1. α-cristobalite silicon dioxide: MACE-MPA-0 (machine-learned potential) volume of the conventional unit cell (12 atoms) 186.1 Å³
2. A7 antimony: r²SCAN+D4 volume of the conventional unit cell (hexagonal axes) 184.8 Å³, number of atoms in the cell 6, volume per atom 30.80 Å³
3. rhombohedral Mn4GaGe3 in #146: PBEsol volume of the conventional unit cell (hexagonal axes, Z = 3) 307.1 Å³
4. tetragonal La2CoSb4 in #115: r²SCAN+rVV10 volume of the conventional unit cell (7 atoms) 193.5 Å³
5. Zr3Si5C6Ge2 in P3m1: r²SCAN+rVV10 volume of the conventional unit cell (16 atoms) 227.8 Å³
6. orthorhombic ScY2Ga2N5 in #44: PET-OMAD-S (machine-learned potential) volume of the conventional unit cell (20 atoms) 287.1 Å³, volume per atom 14.36 Å³
7. trigonal barium antimonate in #162: PET-OMAD-S (machine-learned potential) volume of the conventional unit cell (Z = 1) 142.7 Å³
8. Y3Ru4Ga4 in Immm: r²SCAN volume of the conventional unit cell (Z = 2) 406.8 Å³, volume per atom 18.49 Å³